{"compound": "Mg3Rh2PtIn3", "space_group": "P-62m, no. 189", "method": "r2SCAN", "width of the hyperbolic frequency range [eV]": 0.00, "interband ε2 averaged over 800–2500 nm": 39}
{"compound": "Ca2Ni3Zn2", "space_group": "C2/m, no. 12", "method": "r2SCAN", "width of the hyperbolic frequency range [eV]": 0.00, "interband ε2 averaged over 800–2500 nm": 35}
{"compound": "Eu2Ir2GeC", "space_group": "Immm, no. 71", "method": "r2SCAN", "width of the hyperbolic frequency range [eV]": 0.00, "interband ε2 averaged over 800–2500 nm": 28}
{"compound": "Ba3YMg4", "space_group": "P4/mmm, no. 123", "method": "r2SCAN", "width of the hyperbolic frequency range [eV]": 0.00, "interband ε2 averaged over 800–2500 nm": 29}
{"compound": "MoCrNiRu", "space_group": "Pmmm, no. 47", "method": "r2SCAN", "width of the hyperbolic frequency range [eV]": 0.00, "interband ε2 averaged over 800–2500 nm": 73}
{"compound": "GaSnO2", "space_group": "R-3m", "method": "r2SCAN", "width of the hyperbolic frequency range [eV]": 2.34, "interband ε2 averaged over 800–2500 nm": 3.7}
{"compound": "La3PtAu2", "space_group": "Immm, no. 71", "method": "r2SCAN", "width of the hyperbolic frequency range [eV]": 0.00, "interband ε2 averaged over 800–2500 nm": 39}
{"compound": "SrPdZn2Ge", "space_group": "Imm2", "method": "r2SCAN", "width of the hyperbolic frequency range [eV]": 0.00, "interband ε2 averaged over 800–2500 nm": 22}
{"compound": "Zn2Ga2Al3", "space_group": "P-1, no. 2", "method": "r2SCAN", "width of the hyperbolic frequency range [eV]": 0.00, "interband ε2 averaged over 800–2500 nm": 63}
{"compound": "Ru2MnGa", "space_group": "P4/mmm, no. 123", "method": "r2SCAN", "width of the hyperbolic frequency range [eV]": 0.19, "interband ε2 averaged over 800–2500 nm": 42}
{"compound": "PtCu4Ga", "space_group": "P-3m1, no. 164", "method": "r2SCAN", "width of the hyperbolic frequency range [eV]": 0.00, "interband ε2 averaged over 800–2500 nm": 27}
{"compound": "SrPdAuGa2", "space_group": "P4/nmm, no. 129", "method": "r2SCAN", "width of the hyperbolic frequency range [eV]": 0.00, "interband ε2 averaged over 800–2500 nm": 43}
{"compound": "Mg2Ag7", "space_group": "Cmcm", "method": "r2SCAN", "width of the hyperbolic frequency range [eV]": 0.00, "interband ε2 averaged over 800–2500 nm": 27}
{"compound": "La4ZrAs5", "space_group": "I4, no. 79", "method": "r²SCAN+rVV10", "width of the hyperbolic frequency range [eV]": 0.00, "interband ε2 averaged over 800–2500 nm": 3.9}
{"compound": "SrPd2SiAs", "space_group": "I4mm", "method": "r2SCAN", "width of the hyperbolic frequency range [eV]": 0.00, "interband ε2 averaged over 800–2500 nm": 20}
{"compound": "Sr3AgIn", "space_group": "Cmcm", "method": "r2SCAN", "width of the hyperbolic frequency range [eV]": 0.00, "interband ε2 averaged over 800–2500 nm": 27}
{"compound": "Y2RuPt3Ge4", "space_group": "P-4m2, no. 115", "method": "r2SCAN", "width of the hyperbolic frequency range [eV]": 0.00, "interband ε2 averaged over 800–2500 nm": 31}
{"compound": "Hf4Ni3As8", "space_group": "P-4m2, no. 115", "method": "r2SCAN", "width of the hyperbolic frequency range [eV]": 0.00, "interband ε2 averaged over 800–2500 nm": 43}
{"compound": "Ni3CoSe8", "space_group": "C2/m", "method": "r²SCAN+rVV10", "width of the hyperbolic frequency range [eV]": 0.00, "interband ε2 averaged over 800–2500 nm": 31}
{"compound": "Pd8SiP2", "space_group": "C2/m, no. 12", "method": "r2SCAN", "width of the hyperbolic frequency range [eV]": 0.00, "interband ε2 averaged over 800–2500 nm": 28}
{"compound": "BaNiAuGa2", "space_group": "P4/nmm, no. 129", "method": "r2SCAN", "width of the hyperbolic frequency range [eV]": 0.00, "interband ε2 averaged over 800–2500 nm": 36}
{"compound": "BaNi2SbAs", "space_group": "I4mm, no. 107", "method": "r2SCAN", "width of the hyperbolic frequency range [eV]": 0.00, "interband ε2 averaged over 800–2500 nm": 18}
{"compound": "Pd3P", "space_group": "Pnma, no. 62", "method": "r2SCAN", "width of the hyperbolic frequency range [eV]": 0.00, "interband ε2 averaged over 800–2500 nm": 37}
{"compound": "Ca3IrIn", "space_group": "Fmmm, no. 69", "method": "r2SCAN", "width of the hyperbolic frequency range [eV]": 0.00, "interband ε2 averaged over 800–2500 nm": 25}